Crystal	Space group	Functional	Remark	Result
SrCoOSe	#160	r²SCAN+rVV10	-	cell volume (hexagonal axes, 12 atoms) 240.7 Å³; volume per atom 20.06 Å³
Cu3CdZn2O6	#156	DFT-PBEsol	doubtful	cell volume 144.2 Å³; number of formula units Z 1
Th2RuN3	Immm	DFT (r2SCAN)	-	cell volume (12 atoms) 177.7 Å³; volume per atom 14.81 Å³
Ga2YN3	#71	DFT-PBE	-	cell volume 139.1 Å³; number of formula units Z 2
PbSn5S6	#12	PBE0	-	cell volume (Z = 2) 592.3 Å³; volume per atom 24.68 Å³
Dy2CO	#166	DFT (r2SCAN)	-	cell volume (hexagonal axes) 182.8 Å³; number of formula units Z 3; volume per atom 15.23 Å³
BaLa2Ir	#160	DFT-PBEsol	-	cell volume (hexagonal axes, 12 atoms) 457.6 Å³
B2 ScAl	#221	MACE-MPA-0 (machine-learned potential)	-	cell volume (Z = 1) 39.12 Å³